Simulation summary

Within PBE+D4, tetragonal ordered Cd0.5Zn0.5Te [P-4m2, no. 115] is found to have a volume of the conventional unit cell of 127.0 Å³, a number of atoms in the cell of 4 and a volume per atom of 31.74 Å³. vacancy-ordered double perovskite Cs2WCl6 was studied in DFT-LDA, where its unit cell volume equals 932.0 Å³ and its number of atoms in the cell equals 36. trigonal LaAgCdSb2 [P3m1, no. 156] was studied in DFT (PBEsol), where its unit cell volume equals 137.4 Å³ and its number of atoms in the cell equals 5. hexagonal CsMnVO4 [P6_3, no. 173] was studied in r²SCAN+U, where its unit cell volume (Z = 2) equals 269.4 Å³. cubic Fe3Pt [Fm-3m, no. 225] was studied in DFT (PBE), where its unit cell volume equals 209.6 Å³, its number of formula units Z equals 4 and its volume per atom equals 13.10 Å³. Within PET-OMat-S (machine-learned potential), orthorhombic CaGe [Cmcm, no. 63] is found to have a unit cell volume of 201.1 Å³ and a number of formula units Z of 4. hexagonal Sn2Se [P6_3/mmc, no. 194] was studied in WC, where its unit cell volume (6 atoms) equals 153.4 Å³. Within DFT (PBEsol), BaSe3 [P-421m] is found to have a unit-cell volume (Z = 2) of 215.5 Å³. Within r2SCAN meta-GGA, tetragonal Cs2RbAgGe9 [P4, no. 75] is found to have a cell volume V (Z = 1) of 477.4 Å³. Within HSE06 hybrid DFT, tetragonal Pd4Ni4Pt [I4/mmm, no. 139] is found to have a conventional cell volume (Z = 2) of 246.8 Å³ and a volume per atom of 13.71 Å³. Within HSE06 hybrid DFT, monoclinic SnSi6C [Pm, no. 6] is found to have a conventional cell volume of 147.6 Å³, a number of atoms in the cell of 8 and a volume per atom of 18.46 Å³. Within DFT (PBEsol), cubic CsPbBr3 is found to have a volume of the unit cell of 203.0 Å³ and a number of formula units Z of 1. Sc12Mg3Hf [P4/mmm] was studied in r2SCAN meta-GGA, where its unit-cell volume (16 atoms) equals 390.1 Å³. Sr2CaBN3 [P4/mmm] was studied in BEEF-vdW, where its cell volume equals 119.7 Å³ and its number of formula units Z equals 1. rhombohedral Sc2O3 [R-3, no. 148] was studied in r2SCAN meta-GGA, where its conventional cell volume (hexagonal axes, Z = 6) equals 368.9 Å³ and its volume per atom equals 12.30 Å³. hexagonal YIr3Al2 [P6/mmm, no. 191] was studied in r2SCAN meta-GGA, where its cell volume (Z = 1) equals 101.1 Å³. Within SevenNet-0 (machine-learned potential), full-Heusler Ni2MnSn is found to have a unit cell volume (16 atoms) of 221.6 Å³. cubic RuNi3 [Pm-3m, no. 221] was studied in DFT-LDA, where its cell volume equals 43.28 Å³, its number of formula units Z equals 1 and its volume per atom equals 10.82 Å³. Within r²SCAN+rVV10, hexagonal CsKSb [P6_3/mmc, no. 194] is found to have a cell volume V of 487.8 Å³ and a number of formula units Z of 4. K2ThCl4IBr [Cm] was studied in r²SCAN+rVV10+SOC, where its unit cell volume equals 607.0 Å³ and its number of formula units Z equals 2. orthorhombic Mn2Pt5Al [Pbam, no. 55] was studied in r2SCAN meta-GGA, where its conventional cell volume (16 atoms) equals 236.5 Å³. orthorhombic Co4Pt3Ni [Immm, no. 71] was studied in DFT (PBEsol), where its unit cell volume (16 atoms) equals 197.3 Å³. tetragonal PdB [I4_1/amd, no. 141] was studied in DFT (PBEsol), where its unit cell volume (Z = 8) equals 162.5 Å³. Within r²SCAN+rVV10, rhombohedral In2S3 [R-3, no. 148] is found to have a volume of the conventional unit cell (hexagonal axes, Z = 6) of 682.7 Å³.